Computed values

formula, space group, theory, d ln μ/d ln V of the magnetic moment μ, bulk modulus [GPa]
Fe₈MgSc₃, R3m, r2SCAN, 0.83, 113